GGA-PBEsol predicts that AlN (Fm-3m) (-3% uniaxial strain along [110], other dimensions held) has a hole mass (harmonic mean over directions) of 0.619 m_e, an energy relative to the unstrained cell of 15.70 meV/atom and a uniaxial stress, positive in tension of -20.70 GPa.

AM05 predicts that AuInSn (P63mc) has a formation energy of -0.14 eV per atom.

r2SCAN+SOC gives C$_{26}$H$_{32}$N$_{4}$O$_{8}$Zn (No. 2) a valence spin splitting of 0.00 meV, a valence spin splitting coefficient α of 0.00 eV Å, a conduction spin splitting of 0.00 meV and a conduction spin splitting coefficient α of 0.00 eV Å.

r²SCAN gives ScZr$_{2}$Ni$_{3}$ (No. 123) a unscreened plasma energy of free electrons of 5.24 eV, a least unscreened plasma energy over polarisations of 4.37 eV, a lowest plasmon of 13.78 eV, a sunlight absorbed by an opaque piece of 42 %, a daylight through a 10 nm film of 36 % and a width of hyperbolic range of 0.00 eV.

r2SCAN+U gives NaMnVO$_{4}$ (No. 62) a quadrupole coupling size (Mn) of 45.4 MHz, a highest NQR line (Mn) of 12.6 MHz, a field gradient Vzz (V) of -2.51 ×10²¹ V/m², a field gradient's asymmetry (V) of 0.52, a quadrupole coupling size (V) of 3.15 MHz and a highest NQR line (V) of 0.657 MHz.

r2SCAN with HSE06 band edges gives $\mathrm{V_{O}}$ in SrAgAsO$_{4}$ (No. 63) (8f (0, 0.25, 0.56), at equilibrium with the competing phases the host would decompose into) a formation energy with Fermi level at valence band top (charge 0) of 1.76 eV.

GGA-PBEsol predicts that GdNiO2 (P4/mmm) (at 8 GPa) has a theoretical band gap of 0.00 eV.

r²SCAN gives PtCu$_{3}$Au (No. 15) an interband ε2 (0.5 eV) of 64, an interband ε2 (0.75 eV) of 23, an interband ε2 (1 eV) of 18, an interband ε2 (1.25 eV) of 19, an interband ε2 (1.5 eV) of 20 and an interband ε2 (2 eV) of 17.